Calculated properties

According to optB88-vdW, TaVMo [P3m1] has a unit cell volume (3 atoms) of 47.48 Å³.

According to DFT (PBEsol), PZT 50/50 (Pb2ZrTiO6) [P4mm] has a cell volume V (10 atoms) of 135.3 Å³ and a volume per atom of 13.53 Å³.